LaSn6Ru3IrTe6 in R-3, no. 148 was studied in r²SCAN, where its bulk modulus B_0 equals 89 GPa.

NbMo3S2Se6 in P-6m2, no. 187 was studied in DFT-LDA (remark: doubtful: it includes the strain energy of another functional's geometry), where its E_f equals -0.8 eV per atom.

Within r2SCAN + spin-orbit coupling, holes in Al2SiO4F2 in Pnma is found to have a thermopower S with 1e+18 carriers/cm³ at 900 K of 773 μV K⁻¹, a thermopower S with 1e+19 carriers/cm³ at 900 K of 575 μV K⁻¹, a thermopower S with 1e+20 carriers/cm³ at 900 K of 377 μV K⁻¹ and a thermopower S with 1e+21 carriers/cm³ at 900 K of 185 μV K⁻¹.

Within r²SCAN, Y3Bi5O12 in I-43m is found to have a largest component of the Pockels tensor of 2.28 pm/V, a maximum electro-optic figure of merit n³r of 24.4 pm/V, a largest electro-optic n³r normalised to the permittivity along the field of 1.34 pm/V and a refractive index (RI) of 2.205.